Computed values

ordered Mg0.5Cd0.5S in P-4m2, No. 115, +1% equibiaxial strain in (001) | GW (G0W0@PBE) | theoretical Eg 3.33 eV
L11 PtCu in R-3m, at 6 GPa | PBEsol | theoretical Eg 0.00 eV
W4MoGaB2 in I4/mcm, No. 140 | r²SCAN | theoretical Eg 0.00 eV
SrIr2Al2 in I4/mmm, No. 139, NSP calculation | r²SCAN | theoretical Eg 0.00 eV
NiIn2Te4 in I4/m, No. 87 | r²SCAN | theoretical Eg 1.02 eV
KH2BrCl2 in Imm2 | HSE06 | theoretical Eg 6.23 eV
ZrTi2C3 in I4/mmm | PBEsol | theoretical Eg 0.00 eV
2H-SiC in P63mc, at 6 GPa | HSE06+D3(BJ) | theoretical Eg 3.14 eV [expt.: SiC (2H, P63mc) at ambient pressure: band gap 3.2 eV]
Bi2Sb2S3Se3 in R3m, No. 160, at 1 GPa | HSE03 | theoretical Eg 0.51 eV
Fe2O(PO4) in I41md, No. 109 | r2SCAN+U | theoretical Eg 0.35 eV
CaYCo2O6 in Amm2 | r²SCAN | theoretical Eg 0.00 eV
MgZn3Ti2O8 in P2221, No. 17 | HSE06 | theoretical Eg 4.17 eV
RbCu2IBr2 in Cmcm | HSE06 | theoretical Eg 3.49 eV
K2PtBr4 in P4/mmm, No. 123, -2% equibiaxial strain in (001) | HSE06@PBE | theoretical Eg 2.72 eV
BaSmCuS3 in Cmcm, No. 63 | HSE06 (remark: 4f levels left out) | theoretical Eg 2.10 eV
Li2MnO2 in Immm, No. 71 | HSE06 | theoretical Eg 2.51 eV
NiMoP2 in P63/mmc, No. 194, (10-10) facet, 14.5 Å thick film | r²SCAN | theoretical Eg 0.00 eV
InBF4 in Pbcn, No. 60 | HSE06 | theoretical Eg 5.32 eV
NaVO2(OH)2 in Pc, No. 7 | GW (G0W0@r2SCAN) | theoretical Eg 5.70 eV
Cd2SSe in P-4m2, -2.4% biaxial strain in the (001) plane | HSE06@PBE | theoretical Eg 1.59 eV
LiAlPoTe in I212121 | HSEsol | theoretical Eg 2.59 eV
Cs2AgSbCl6 double perovskite in Fm-3m | PBEsol | theoretical Eg 1.12 eV
Ga3P2N in P3m1, No. 156 | vdW-DF2 | theoretical Eg 0.00 eV
HgWO4 in C2/c, No. 15 | G0W0 with spin-orbit coupling | theoretical Eg 4.10 eV